Formula & Space group & System & Functional & Result \\
\hline
HfMnAl2 & Cmcm & - & r²SCAN & quadrupole coupling size (Mn) 31.3 MHz; highest NQR line (Mn) 8.37 MHz; field gradient Vzz (Al) 1.74 ×10²¹ V/m²; field gradient's asymmetry (Al) 0.08; quadrupole coupling size (Al) 6.18 MHz; highest NQR line (Al) 1.85 MHz \\
ThRh2 & P63/mmc & - & PBEsol + SOC & phonon energy below which half of the resistivity at 77 K lies 9.4 meV \\
Mn5Fe3Si16 & Cm & - & r²SCAN & energy above competing phases 16 meV/atom; cohesive energy 4.61 eV/atom \\
cubic PbTiO$_{3}$(110)/Ag$_{2}$GeO$_{3}$(001) interface & - & - & r2SCAN+rVV10 with HSE06 band edges & valence offset (film less substrate) -0.229 eV; conduction offset (film less substrate) 1.24 eV \\
monoclinic lithium nickel oxide LiNiO$_{2}$ & C2/m & - & r2SCAN+U & net magnetic moment 0.0 μB/atom \\
Au2In2Se3S & C2 & - & r2SCAN+rVV10 & shear modulus 12.1 GPa; Young's modulus 32.1 GPa; Poisson ratio 0.33; density 7.16 g/cm³; hydrostatic bulk modulus 30.0 GPa; universal anisotropy index 2.9 \\
tetragonal vanadium cobalt hydride V$_{7}$Co$_{5}$H$_{10}$ & P4/mmm & - & r²SCAN & formation energy -0.1 eV/atom \\
Tl2HfSe3 & P21/m & Pb on Tl's site, site 2e at 0.75 0.25 0.5, in the growth that favours it most & r2SCAN+rVV10 with HSE06 band edges & formation energy with Fermi level in mid gap 0.34 eV \\
rhombohedral Ga$_{3}$AlAs$_{3}$Sb & R3m & - & r²SCAN & hole mass (harmonic mean over directions) 0.129 m_e \\
monoclinic yttrium titanium copper nitride Y$_{2}$Ti$_{4}$Cu$_{3}$N$_{3}$ & C2/c & - & r²SCAN & nearest neighbours (Ti–N) 2.06 Å; nearest neighbours (Y–N) 2.41 Å; nearest neighbours (Cu–Cu) 2.67 Å \\
orthorhombic calcium cadmium bismuth antimonide Ca$_{2}$CdBiSb & Cmc2$_{1}$ & - & r2SCAN+rVV10 & electron density of states mass 0.52 m_e; effective density of conduction states at 300 K 9.5e+18 per cm³; distance to the next conduction band 0.30 eV; hole mass 0.19 m_e; hole density of states mass 0.25 m_e; effective density of valence states at 300 K 3.2e+18 per cm³ \\
triclinic C$_{12}$H$_{33}$F$_{12}$N$_{6}$NaO$_{12}$Si$_{2}$ & P$\bar{1}$ & - & r2SCAN+rVV10 & nearest neighbours (N–H) 1.02 Å; nearest neighbours (O–H) 1.07 Å; nearest neighbours (C–H) 1.08 Å; nearest neighbours (C–O) 1.22 Å; nearest neighbours (Si–F) 1.68 Å; nearest neighbours (Na–F) 2.18 Å \\